Calculated properties

Hf3ZrSi4 [Pm] / HSE06 hybrid DFT / computed E_g (with SOC) 0.00 eV
Zr2SiGeO8 [I-4m2] / HSE06 hybrid DFT (remark: doubtful: it includes the strain energy of another functional's geometry) / energy relative to the composition-weighted average of ZrSiO4 and ZrGeO4 in their I41/amd forms 5.625 meV per atom